Simulation summary

crystal; symmetry; method; BSE absorption cross-section at the first Li K-edge peak [Mb]
CsLiGaF₅; C2/c; the Bethe-Salpeter equation for an X-ray absorption spectrum (on r²SCAN's bands); 8.20